First-principles data

Task: estimate the DFT-r2SCAN result for La$_3$CuTiS$_7$ [P6$_3$].
Answer: unit cell volume (Z = 2) 554.5 Å³

Task: estimate the DFT-HSE06 result for Na$_3$SeH [Pm$\bar{3}$m].
Answer: unit cell volume (Z = 1) 91.78 Å³